Computed values

r2SCAN+rVV10 gives Au4GaBi5 (space group C2/m) a unit cell volume of 506.8 Å³ and a number of atoms in the cell of 20.

LDA predicts that WC-type HfS (space group P-6m2) has a cell volume V (Z = 1) of 32.55 Å³.

PET-OMAD-S (machine-learned potential) predicts that ScAgTe₂ (space group P-42₁m, #113) has a unit cell volume (Z = 2) of 203.1 Å³.

PET-MAD-S 1.6 (machine-learned potential) predicts that Sc₅CuZn₄ (space group P4/mmm, #123) has a volume of the unit cell of 183.0 Å³ and a number of atoms in the cell of 10.

PBEsol gives In₄NPAs₂ (space group P3m1, #156) a conventional cell volume (8 atoms) of 192.0 Å³.

r2SCAN+rVV10 gives SrHfSb₂ (space group R3m, #160) a unit cell volume (hexagonal axes, Z = 3) of 359.6 Å³ and a volume per atom of 29.97 Å³.

r2SCAN+rVV10 gives CsSbSe₂ (space group P2₁/c, #14) a conventional cell volume (Z = 4) of 562.7 Å³.

r²SCAN gives Ni₂CrS₄ (space group Imma, #74) a unit cell volume (28 atoms) of 447.2 Å³.

PBE gives Mg₂NiSn (space group F-43m, #216) a unit-cell volume of 286.2 Å³, a number of atoms in the cell of 16 and a volume per atom of 17.89 Å³.

PET-OMat-S (machine-learned potential) predicts that MnRuCo2Si2 (space group P-3m1) has a conventional cell volume (Z = 1) of 70.38 Å³ and a volume per atom of 11.73 Å³.

GFN1-xTB (tight binding) predicts that TaWMo₂Se₈ (space group Pmm2, #25) has a unit cell volume (Z = 1) of 229.5 Å³ and a volume per atom of 19.13 Å³.

PBEsol predicts that RbAgBr3 (space group I4/m) has a unit cell volume of 598.8 Å³, a number of formula units Z of 4 and a volume per atom of 29.94 Å³.

PBE predicts that GdSeF (space group P4/nmm, #129) has a conventional cell volume of 111.8 Å³ and a number of atoms in the cell of 6.

PET-OMAD-S (machine-learned potential) predicts that ScPb₃Se₄ (space group Pm-3m, #221) has a unit cell volume (8 atoms) of 211.3 Å³.

PBE+D3(BJ) gives Al₂Ga₂Sb₃Bi (space group Pmm2, #25) a conventional cell volume of 238.7 Å³ and a number of atoms in the cell of 8.

WC predicts that Sr₂ZrTiO₆ (space group Fm-3m, #225) has a conventional cell volume of 514.9 Å³ and a number of formula units Z of 4.

r²SCAN gives Nb4VSn2 (space group R-3m) a unit-cell volume (hexagonal axes) of 388.8 Å³ and a number of formula units Z of 3.

r2SCAN+rVV10+SOC gives Rh₅Cu (space group P4/mmm, #123) a unit cell volume of 79.64 Å³ and a number of formula units Z of 1.

PBEsol predicts that Pb₄CdSe₂Te₃ (space group R3m, #160) has a cell volume (hexagonal axes, 30 atoms) of 898.9 Å³ and a volume per atom of 29.96 Å³.

SCC-DFTB (tight binding) gives hexagonal diamond Si (space group P63/mmc) a unit cell volume of 81.47 Å³ and a number of atoms in the cell of 4.

PBEsol gives Ca₄PdSe₆ (space group R-3c, #167) a conventional cell volume (hexagonal axes, Z = 6) of 1569 Å³.

PBEsol predicts that CsAgBiCl₆ (space group C2, #5) has a cell volume V of 630.2 Å³, a number of formula units Z of 2 and a volume per atom of 35.01 Å³.

r²SCAN gives Ru₇Ir (space group P4/mmm, #123) (remark: doubtful) a unit cell volume of 114.5 Å³ and a number of atoms in the cell of 8.

RPBE gives zirconium orthosilicate (ZrSiO₄) (space group P321, #150) a unit cell volume (Z = 2) of 254.1 Å³ and a volume per atom of 21.17 Å³.

r²SCAN predicts that LuB12 (space group Fm-3m) has a volume of the unit cell (Z = 4) of 412.9 Å³ and a volume per atom of 7.940 Å³.

PET-MAD-S 1.6 (machine-learned potential) gives Cs₂Ta₂TeSSe₄ (space group P1, #1) a unit cell volume of 315.7 Å³, a number of atoms in the cell of 10 and a volume per atom of 31.57 Å³.

PET-OMat-S (machine-learned potential) predicts that Pb2STe (space group R-3m) has a cell volume V (hexagonal axes) of 372.2 Å³ and a number of formula units Z of 3.

r²SCAN gives CaLaS2 (space group R-3m) a unit cell volume (hexagonal axes) of 291.4 Å³ and a number of formula units Z of 3.

r2SCAN0 predicts that scheelite-type sodium metaperiodate (space group I4₁/a, #88) has a volume of the unit cell of 327.6 Å³ and a number of atoms in the cell of 24.

HSE06+D3 gives gold monoselenide (AuSe) (space group C2/m, #12) a unit cell volume of 177.7 Å³ and a number of formula units Z of 4.

r²SCAN gives K2TaNb3O11 (space group P1) a conventional cell volume (Z = 1) of 213.9 Å³.

HSE12s predicts that GaIn₃N₃As (space group P3m1, #156) has a unit cell volume (Z = 1) of 134.5 Å³.